First-principles data

Li3MgHf12N16 (Amm2, no. 38)
functional: DFT-r2SCAN
width of the transparency window above the lowest plasmon: 0.21 eV
width of the photon-energy interval showing hyperbolic behaviour: 0.52 eV
CIELAB chroma C*_ab: 46
color coordinate L*: 54
CIELAB red–green component: 42
b* color value (+ yellow, − blue): 17